First-principles data

## Fe₃Hf₂Ti in P4/mmm
r²SCAN results
magnitude of CQ(Ti): 0.438 MHz
highest zero-field quadrupole resonance frequency of the Ti nuclei: 0.094 MHz

## Cs₂MnNiS₄ in Fddd
r2SCAN+rVV10 results
magnitude of CQ(Ni): 6.65 MHz
highest zero-field quadrupole resonance frequency of the Ni nuclei: 3.35 MHz
zz component of the Mn electric-field-gradient tensor in its principal axis system: -0.90 ×10²¹ V/m²
asymmetry parameter of the electric field gradient at Mn: 0.38
magnitude of CQ(Mn): 7.19 MHz
highest zero-field quadrupole resonance frequency of the Mn nuclei: 2.10 MHz

## PtZnGa2 in Cmcm
r²SCAN results
magnitude of CQ(Ga): 15.0 MHz
highest zero-field quadrupole resonance frequency of the Ga nuclei: 7.71 MHz

## Au₆SnSr₂Zn in C2/m
r²SCAN results
magnitude of CQ(Zn): 18.2 MHz
highest zero-field quadrupole resonance frequency of the Zn nuclei: 5.34 MHz
zz component of the Sn electric-field-gradient tensor in its principal axis system: -10.8 ×10²¹ V/m²
asymmetry parameter of the electric field gradient at Sn: 0.22

## HfO₆Sr₂V in C2/m
r2SCAN+U results
magnitude of CQ(Hf): 704 MHz
highest zero-field quadrupole resonance frequency of the Hf nuclei: 150 MHz
zz component of the V electric-field-gradient tensor in its principal axis system: 5.90 ×10²¹ V/m²
asymmetry parameter of the electric field gradient at V: 0.16
magnitude of CQ(V): 7.42 MHz
highest zero-field quadrupole resonance frequency of the V nuclei: 1.59 MHz

## Co₂La₂O₃Se₂ in I4/mmm
r²SCAN results
magnitude of CQ(Co): 96.3 MHz
highest zero-field quadrupole resonance frequency of the Co nuclei: 18.6 MHz
zz component of the Se electric-field-gradient tensor in its principal axis system: -1.56 ×10²¹ V/m²
asymmetry parameter of the electric field gradient at Se: 0.03

## CaCoLa₄ in P2₁/m
r²SCAN results
magnitude of CQ(Co): 44.4 MHz
highest zero-field quadrupole resonance frequency of the Co nuclei: 9.51 MHz

## BaIn₁₁Mg in C2/m
r²SCAN results
magnitude of CQ(Mg): 2.93 MHz
highest zero-field quadrupole resonance frequency of the Mg nuclei: 0.858 MHz

## C9H16ClNO5 in P-1
r2SCAN+rVV10 results
magnitude of CQ(Cl): 6.51 MHz
highest zero-field quadrupole resonance frequency of the Cl nuclei: 3.41 MHz

## CaGeSe₂ in Pm
r2SCAN+rVV10 results
magnitude of CQ(Ge): 13.0 MHz
highest zero-field quadrupole resonance frequency of the Ge nuclei: 2.17 MHz

## TiCu2Si2 in I4/mmm
r²SCAN results
magnitude of CQ(Cu): 3.94 MHz
highest zero-field quadrupole resonance frequency of the Cu nuclei: 1.97 MHz
zz component of the Si electric-field-gradient tensor in its principal axis system: -0.08 ×10²¹ V/m²
asymmetry parameter of the electric field gradient at Si: 0.00